| Compound | Symmetry | System | Theory | Result |
|---|---|---|---|---|
| Hf2ON2 | P1 | Nb on Hf's site, site 1a at 0.51 0.0 0.49 | r²SCAN with HSE06 band edges | zero phonon line (hole capture at charge 0) 2.50 eV; relaxation energy (hole capture at charge 0) 0.59 eV; mean phonon energy (hole capture at charge 0) 70 meV; lower bound on the Huang Rhys factor (hole capture at charge 0) 8.4; emission peak if radiative (hole capture at charge 0) 1.91 eV |
| BaTeS3 | Pnma | Co on Te's site | r²SCAN+rVV10 with HSE06 band edges | zero phonon line (electron capture at charge 0) 1.50 eV; relaxation energy (electron capture at charge 0) 0.59 eV; mean phonon energy (electron capture at charge 0) 30 meV; classical barrier to nonradiative capture (electron capture at charge 0) 0.35 eV; emission peak if radiative (electron capture at charge 0) 0.91 eV; emission width at 300 K (electron capture at charge 0) 0.43 eV |